First-principles data

When amorphous C54H37Si9 at 2.378 g/cm³ is calculated with r²SCAN+rVV10 (remark: a learned potential made the glass), the modulus of elasticity is 221.368 GPa, the average coordination number is 3.724, the mean nearest-neighbour bond distance is 1.639 Å, the energy of formation ΔEf is 0.258 eV per atom and the scalar pressure is 15.247 GPa.

When CuHg2GaSe4 (I-4) is calculated with HSE06 hybrid DFT, the computed band gap is 0.49 eV.